At the DFT (r2SCAN) level, Sr2Ca (space group Cmcm) shows a volume per atom of 52 Å^3/atom. At the DFT (r2SCAN) level, Y3CBi (space group Cmmm) shows a bare conduction-electron plasma energy E_p of 2.78 eV, a smallest eigenvalue of the unscreened plasma frequency tensor of 2.28 eV, a lowest plasmon energy of 14.74 eV, an α_s (opaque sample) of 57 %, a luminous transmittance of a 10 nm thick film of 37 % and a width of the photon-energy range with hyperbolic dispersion of 0.00 eV. At the r2SCAN+rVV10 with HSE06 band edges level, a SrBi2O4(100) [C2/m]/ZrSiO4(100) [I41/amd] junction shows a hole barrier from the film into the substrate of 1.35 eV and an electron barrier from the substrate into the film of -1.60 eV. At the DFT (r2SCAN) level, Pd3CuGa (space group Cmcm) shows a number of electrons in occupied 4p states per Ga atom of 2.2 and a gallium 4p band centre (filled states only, Fermi level at zero) of -4.20 eV. According to hybrid DFT (HSE06), BiB2O4F (space group P32) has an ion-clamped dielectric constant of 3.50, a real part of the refractive index of 1.87, a birefringence of 0.032, an electronic zero-frequency reflectivity R(0) of 0.092 and a clamped-ion polarisability of 9.16 Å³ per formula unit. According to DFT (r2SCAN), Re on W's site in 2H-WSe2 (space group P63/mmc) (remark: the donor level of Re_W is probably too deep) has a (+1/0) level relative to the valence band maximum of 0.91 eV and a (0/-1) level relative to the valence band maximum of 1.17 eV. According to DFT (r2SCAN), the Mössbauer signal from 121Sb nuclei in Sc6SbSe3 (space group P21/m) has a chemical isomer shift of antimony with respect to InSb of 1.83 mm/s, a Sb quadrupole coupling constant of 4.56 mm/s, a principal EFG component V_zz at the Sb site of -10.4 ×10²¹ V/m² and an electric field gradient asymmetry η at the antimony nucleus of 0.27. At the r2SCAN+rVV10 level, In4Sn3O12(001) [P-1] grown on Cu2SiS3(010) [Cc] shows an ideal work of separation (W_sep) of 1.26 J m-2, a closest atomic contact across the interface of 1.65 angstrom and a dipole-induced potential shift at the interface of -0.35 eV. At the TASK level, ZnBe3Te4 (space group I212121) shows a calculated bandgap of 3.0 eV. According to DFT (r2SCAN), Y6Pd5Sn (space group Cmmm) has a volume per atom of 22 Å^3/atom. At the hybrid DFT (HSE06) level, F on O's site next to Ge on Ga's site in beta-Ga2O3 (space group C2/m) shows a metastable (+2/+1) level relative to the valence band maximum of 3.92 eV, a metastable (+2/+1) level's depth below the conduction band minimum of 0.26 eV, a metastable (+1/0) level relative to the valence band maximum of 3.44 eV and a metastable (+1/0) level's depth below the conduction band minimum of 0.74 eV. At the DFT (LDA) level, Hf2ZrO (space group Cc) (remark: doubtful: it includes the strain energy of another functional's geometry) shows a ΔE_f of -1.6 eV/atom.